{"compound": "Sr4RhTaO8", "space_group": "Cmmm", "system": "Li on the Sr site, on the 4j site with fractional coordinates 0, 0.15, 0.5", "method": "r²SCAN with HSE06 band edges", "remark": "further charges may be stable", "charge-state transition level (0/1-) referenced to the VBM [eV]": 0.69, "charge-state transition level (0/1-) under the CBM [eV]": 2.81}
{"compound": "Cs2ScU3O12", "space_group": "R-3m", "method": "r²SCAN", "D(EF) with spin-orbit interaction [per eV per atom]": 0.35}
{"compound": "AuInS", "space_group": "P2_1/c", "system": "Cr on the In site", "method": "r²SCAN with HSE06 band edges", "remark": "further charges may be stable", "zero-phonon line energy E_ZPL for capture of a hole by the defect with charge -1 [eV]": 0.95, "Franck–Condon relaxation energy on hole trapping by the -1 charge state [eV]": 0.20, "average phonon energy ⟨ħω⟩ for hole trapping at a defect of charge -1 [meV]": 23, "Huang–Rhys factor S (lower bound, hole capture, q = -1)": 9.0, "classical hole capture barrier (q = -1) [eV]": 0.68, "Eem (radiative h⁺ capture, initial charge -1) [eV]": 0.74}
{"compound": "AlSbO4", "space_group": "Cmmm", "method": "TASK", "theoretical difference between the minimum direct gap and the fundamental gap with the TASK functional [eV]": 0.00}
{"compound": "InF3(01-12) (R-3c) covered by V2AlC(0001) (P6_3/mmc), lattice match 2", "method": "r²SCAN+rVV10", "remark": "this method failed a lab check: work of separation", "work of separation W_sep [J m⁻²]": 2.33}
{"compound": "rutile TiO2", "space_group": "P4_2/mnm", "method": "revTPSS", "elastic constant C33 [GPa]": 485, "elastic constant C44 [GPa]": 119, "elastic constant C66 [GPa]": 225, "lab value": "C33 484 GPa (rutile, single crystal, 293 K), C44 124.43 GPa (rutile, single crystal, 298 K), C66 194.77 GPa (rutile, single crystal, 298 K)"}
{"compound": "L-Mg2NF", "system": "interstitial Mg", "method": "r²SCAN with HSE06 band edges", "remark": "further charges may be stable", "zero-phonon line energy E_ZPL for capture of a hole by the defect with charge 0 [eV]": 3.23, "Franck–Condon relaxation energy on hole trapping by the 0 charge state [eV]": 0.83, "average phonon energy ⟨ħω⟩ for hole trapping at a defect of charge 0 [meV]": 59, "Huang–Rhys factor S (lower bound, hole capture, q = 0)": 14.0, "classical hole capture barrier (q = 0) [eV]": 1.74, "Eem (radiative h⁺ capture, initial charge 0) [eV]": 2.40}
{"compound": "CrTi2Se4", "space_group": "C2/m", "method": "r²SCAN", "density of electronic states at εF [per eV per atom]": 0.24}